DFT results

Task: estimate the r2SCAN with HSE06 band edges result for a Cdᵢ center in Ca₉CdO₁₀ (space group C2/m) (remark: further charges may be stable).
Answer: E_ZPL (hole capture, initial charge +1) 4.19 eV